MgCuZn2 in I4/mmm was studied in r²SCAN, where its ρλ figure of merit for basal-plane transport equals 9.592 10⁻¹⁶ Ω m² and its ρ × λ parallel to the c axis equals 12.11 10⁻¹⁶ Ω m². Within r²SCAN, Nb2IrCu in P4/mmm (on the lattice of Nb2IrPd) is found to have a ρλ figure of merit for basal-plane transport of 5.890 10⁻¹⁶ Ω m² and a ρ × λ parallel to the c axis of 11.49 10⁻¹⁶ Ω m². V2RhC in R3m was studied in r²SCAN, where its ρλ figure of merit for basal-plane transport equals 8.881 10⁻¹⁶ Ω m² and its ρ × λ parallel to the c axis equals 24.98 10⁻¹⁶ Ω m². NiCu in P-6m2 was studied in PBEsol, where its ρλ figure of merit for basal-plane transport equals 5.717 10⁻¹⁶ Ω m² and its ρ × λ parallel to the c axis equals 10.35 10⁻¹⁶ Ω m². TaNiSi in F-43m (+2% biaxial strain in the (001) plane) was studied in r2SCAN+rVV10, where its ρλ figure of merit for basal-plane transport equals 9.627 10⁻¹⁶ Ω m², its ρ × λ parallel to the c axis equals 9.578 10⁻¹⁶ Ω m², its energy relative to the unstrained structure equals 10.90 meV atom⁻¹ and its mean in-plane normal stress in the tension-positive convention equals 5.819 GPa. Within r²SCAN, YCuZnAl in R3m (on the lattice of CaCuZnAl) is found to have a ρλ figure of merit for basal-plane transport of 13.02 10⁻¹⁶ Ω m² and a ρ × λ parallel to the c axis of 19.39 10⁻¹⁶ Ω m². Within PBEsol, TiGe in P63/mmc is found to have a ρλ figure of merit for basal-plane transport of 44.95 10⁻¹⁶ Ω m² and a ρ × λ parallel to the c axis of 30.13 10⁻¹⁶ Ω m². B2 ruthenium monoaluminide (-4.5% uniaxial strain along [111]) was studied in r²SCAN, where its ρλ figure of merit for basal-plane transport equals 5.573 10⁻¹⁶ Ω m², its ρ × λ parallel to the c axis equals 5.550 10⁻¹⁶ Ω m², its energy relative to the unstrained structure equals 33.76 meV atom⁻¹ and its uniaxial stress σ (positive in tension) equals -19.28 GPa. Within PBEsol, Zr4AlGa in I422 is found to have a ρλ figure of merit for basal-plane transport of 17.32 10⁻¹⁶ Ω m², a ρ × λ parallel to the c axis of 10.10 10⁻¹⁶ Ω m², a Voigt-Reuss-Hill Poisson ratio ν_VRH of 0.307, a speed of sound (longitudinal, polycrystalline) of 5.233 km s⁻¹, a speed of sound (shear waves, polycrystal) of 2.759 km s⁻¹ and a Debye temperature from elastic constants of 338.3 K. Within PBEsol, MgZrZn in P4/nmm is found to have a ρλ figure of merit for basal-plane transport of 11.31 10⁻¹⁶ Ω m², a ρ × λ parallel to the c axis of 29.62 10⁻¹⁶ Ω m², a Voigt-Reuss-Hill Poisson ratio ν_VRH of 0.269, a speed of sound (longitudinal, polycrystalline) of 4.804 km s⁻¹, a speed of sound (shear waves, polycrystal) of 2.699 km s⁻¹ and a Debye temperature from elastic constants of 334.7 K. TiZrC2 in R-3m was studied in PBEsol, where its ρλ figure of merit for basal-plane transport equals 29.86 10⁻¹⁶ Ω m² and its ρ × λ parallel to the c axis equals 23.65 10⁻¹⁶ Ω m².